Computed values

## tin-oxygen glass (33.3 at.% Sn and 66.7 at.% O), tin-site copper (Cu_Sn)
DFT-HSE06 results
remark: this method failed its lab check; a learned potential made the glass; only 3 of 6 sites gave a value; often metastable
standard deviation of the (-2/-3) charge transition level above the VBM across sites: 0.16 eV

## hafnium-silicon-oxygen glass (16.7 at.% Hf, 16.7 at.% Si and 66.7 at.% O), hafnium-site tellurium (Te_Hf)
DFT-HSE06 results
remark: this method failed its lab check; a learned potential made the glass
standard deviation of the (+2/+1) charge transition level above the VBM across sites: 0.54 eV
standard deviation of the (+1/0) charge transition level above the VBM across sites: 0.31 eV
standard deviation of the (0/-1) charge transition level above the VBM across sites: 0.29 eV
standard deviation of the (+2/0) charge transition level above the VBM across sites: 0.38 eV

## lanthanum-oxygen glass (40 at.% La and 60 at.% O), lanthanum-site chromium (Cr_La)
DFT-HSE06 results
remark: this method failed its lab check; a learned potential made the glass
standard deviation of the (+3/+2) charge transition level above the VBM across sites: 0.15 eV
standard deviation of the (+2/+1) charge transition level above the VBM across sites: 0.09 eV
standard deviation of the (+1/0) charge transition level above the VBM across sites: 0.16 eV
standard deviation of the (0/-1) charge transition level above the VBM across sites: 0.36 eV

## aluminum-hafnium-oxygen glass (25 at.% Al, 12.5 at.% Hf and 62.5 at.% O), hafnium-site arsenic (As_Hf)
DFT-HSE06 results
remark: this method failed its lab check; a learned potential made the glass
standard deviation of the (+1/0) charge transition level above the VBM across sites: 0.41 eV
standard deviation of the (0/-1) charge transition level above the VBM across sites: 0.29 eV
standard deviation of the (+1/-1) charge transition level above the VBM across sites: 0.29 eV

## amorphous Nb2O5, W on Nb's site
DFT-HSE06 results
remark: this method failed its lab check; a learned potential made the glass
standard deviation of the (+1/0) charge transition level above the VBM across sites: 0.14 eV

## strontium-titanium-oxygen glass (20 at.% Sr, 20 at.% Ti and 60 at.% O), carbon at an interstitial site (C_i)
DFT-HSE06 results
remark: this method failed its lab check; a learned potential made the glass
standard deviation of the (+4/+2) charge transition level above the VBM across sites: 0.35 eV
standard deviation of the (+2/0) charge transition level above the VBM across sites: 0.16 eV
standard deviation of the (0/-2) charge transition level above the VBM across sites: 0.29 eV
standard deviation of the (+2/-1) charge transition level above the VBM across sites: 0.14 eV
standard deviation of the (+1/-2) charge transition level above the VBM across sites: 0.24 eV

## zinc-tin-oxygen glass (20 at.% Zn, 20 at.% Sn and 60 at.% O), oxygen-site carbon (C_O)
DFT-HSE06 results
remark: this method failed its lab check; a learned potential made the glass; only 3 of 6 sites gave a value
standard deviation of the (+1/0) charge transition level above the VBM across sites: 0.14 eV

## Si3N4 glass, magnesium at an interstitial site (Mg_i)
DFT-HSE06 results
remark: this method failed its lab check in oxides; a learned potential made the glass; the carrier often lies away from the defect
standard deviation of the (+2/+1) charge transition level above the VBM across sites: 0.36 eV
standard deviation of the (+1/0) charge transition level above the VBM across sites: 0.50 eV
standard deviation of the (+2/0) charge transition level above the VBM across sites: 0.19 eV

## tantalum-oxygen glass (28.6 at.% Ta and 71.4 at.% O), tantalum-site cobalt (Co_Ta)
DFT-HSE06 results
remark: this method failed its lab check; a learned potential made the glass
standard deviation of the (0/-1) charge transition level above the VBM across sites: 0.56 eV
standard deviation of the (-1/-2) charge transition level above the VBM across sites: 0.18 eV
standard deviation of the (-2/-3) charge transition level above the VBM across sites: 0.20 eV
standard deviation of the (0/-2) charge transition level above the VBM across sites: 0.31 eV

## amorphous Ga2O3, Ca on Ga's site
DFT-HSE06 results
remark: this method failed its lab check; a learned potential made the glass
standard deviation of the (0/-1) charge transition level above the VBM across sites: 0.31 eV

## amorphous Hf2Si2O5N2, Pb on Hf's site
DFT-HSE06 results
remark: this method failed its lab check in oxides; a learned potential made the glass
standard deviation of the (0/-1) charge transition level above the VBM across sites: 0.37 eV
standard deviation of the (-1/-2) charge transition level above the VBM across sites: 0.39 eV
standard deviation of the (0/-2) charge transition level above the VBM across sites: 0.30 eV

## aluminum-oxygen glass (40 at.% Al and 60 at.% O), aluminum-site gadolinium (Gd_Al)
DFT-HSE06 results
remark: this method failed its lab check; a learned potential made the glass; the carrier often lies away from the defect
standard deviation of the (+1/0) charge transition level above the VBM across sites: 0.31 eV

## lanthanum-aluminum-oxygen glass (20 at.% La, 20 at.% Al and 60 at.% O), copper at an interstitial site (Cu_i)
DFT-HSE06 results
remark: this method failed its lab check; a learned potential made the glass
standard deviation of the (+2/+1) charge transition level above the VBM across sites: 0.48 eV
standard deviation of the (+1/0) charge transition level above the VBM across sites: 0.14 eV
standard deviation of the (0/-1) charge transition level above the VBM across sites: 0.23 eV
standard deviation of the (+1/-1) charge transition level above the VBM across sites: 0.11 eV

## tellurium-oxygen glass (33.3 at.% Te and 66.7 at.% O), chlorine at an interstitial site (Cl_i)
DFT-HSE06 results
remark: this method failed its lab check; a learned potential made the glass
standard deviation of the (0/-1) charge transition level above the VBM across sites: 0.20 eV